| compound | space group | method | result |
|---|---|---|---|
| Mg2SiS4 | Fd-3m | r2SCAN | unit cell volume 1051 Å³; number of formula units Z 8 |
| zinc-blende indium monoantimonide | F-43m | PET-OMat-S (machine-learned potential) | unit cell volume 291.9 Å³; number of formula units Z 4 |
| IrCo | Pmmn | r2SCAN | unit-cell volume 50.80 Å³; number of atoms in the cell 4; volume per atom 12.70 Å³ |
| SnCs2Cl5I | I4mm | PET-MAD-S 1.6+D3(BJ) (machine-learned potential) | unit-cell volume 598.4 Å³; number of formula units Z 2; volume per atom 33.24 Å³ |
| Fe2CuH2As2O10 | P-1 | r²SCAN+U | volume of the conventional unit cell 187.7 Å³; number of atoms in the cell 17 |
| NiCuCo4W2 | P4/nmm | MACE-MPA-0 (machine-learned potential) | unit cell volume (16 atoms) 189.6 Å³; volume per atom 11.85 Å³ |
| InAlZrC | P-6m2 | PBEsol | unit-cell volume (Z = 2) 131.4 Å³; volume per atom 16.42 Å³ |
| Zr2NdNaO6 | Fm-3m | PET-OMat-S (machine-learned potential) | volume of the conventional unit cell 564.3 Å³; number of formula units Z 4 |
| Pb2K2Ge2O7 | P-3 | LDA | volume of the unit cell 217.7 Å³; number of formula units Z 1; volume per atom 16.74 Å³ |
| RhRuLa2Ge2 | P-4m2 | PET-OMat-S (machine-learned potential) | unit cell volume (Z = 1) 133.6 Å³ |
| SnCa4GeSe6 | C2/m | HSE06 | unit cell volume (24 atoms) 623.0 Å³ |
| Pb3Ca | Pm-3m | PBE | volume of the unit cell 122.2 Å³; number of formula units Z 1; volume per atom 30.54 Å³ |